We ran TM on ordered GaSe₀.₇₅S₀.₂₅ [Cm, no. 8] (Cm order with 44% unlike pairs) (remark: doubtful: it includes the strain energy of another functional's geometry) and found that its energy relative to the Cm order with 39% unlike pairs is -1.418 meV/atom.